DFT results

SrCd2Br6 in P-62m / r2SCAN meta-GGA / lowest optical phonon at the zone centre (negative if imaginary) -87.79 cm⁻¹ / mean electronic relative permittivity 4.563 / long-wavelength refractive index (mean over directions) 2.136